At the r²SCAN level, NaInMoF6 (P312) (remark: doubtful: the cell isn't fully relaxed; another spin order may be lower) shows a magnetic moment of 2.00 μB/formula unit.

According to r2SCAN+U, triclinic V2Si2O7 (P-1, triclinic) has a magnetic moment of 0.00 μB/formula unit.